Within r²SCAN, cubic double perovskite AlNbO6Sr2 is found to have a bulk modulus of 186 GPa.
Within HSE06, AlHgScZn (space group F-43m) is found to have a bulk modulus of 81 GPa.
Y2PdPt3Ga4 (space group P-4m2) was studied in r²SCAN, where its bulk modulus equals 135 GPa.
Within r²SCAN, Mg2Ir5BeB2 (space group P4/mbm) is found to have a bulk modulus of 239 GPa.
fergusonite LaNbO4 was studied in PET-OMat-S (machine-learned potential) (remark: doubtful: the cell is unstable against strain in DFT), where its bulk modulus equals 109 GPa. Measurements on it find a bulk modulus of 111 GPa.
Within r²SCAN+rVV10, SrPbO2 (space group P21/m) is found to have a bulk modulus of 32 GPa.
Within r²SCAN, InRh2Zr (space group I4/mmm) is found to have a bulk modulus of 183 GPa.
SrAg4Al6 (space group P-6m2) was studied in r²SCAN, where its bulk modulus equals 82 GPa.
Within r²SCAN, Ir3Ni7 (space group C2/m) is found to have a bulk modulus of 247 GPa.
LiNaSe (space group F-43m) was studied in PBEsol, where its bulk modulus equals 29 GPa.
wurtzite AsGa was studied in r²SCAN+rVV10, where its bulk modulus equals 75 GPa. In the lab, AsGa (F-43m) shows a bulk modulus of 75.5 GPa.
Within PBEsol, CN4Si3 (space group Pm) is found to have a bulk modulus of 145 GPa.
NiO6TeZr (space group P-31c) was studied in r²SCAN+U, where its bulk modulus equals 139 GPa.
Within r²SCAN, O4PaPr (space group I41/amd) is found to have a bulk modulus of 200 GPa.
Within r²SCAN, Cu8Mg3Y (space group R3m) is found to have a bulk modulus of 102 GPa.
Within r²SCAN, CaCu4Rh2 (space group I4/mmm) is found to have a bulk modulus of 139 GPa.